Ni<sub>4</sub>Pt<sub>3</sub> (No. 139) | r2SCAN+SOC | magnetic anisotropy constant K -0.71 MJ/m³ | MCA energy -0.099 meV per magnetic atom | spin part of the magnetisation 0.51 T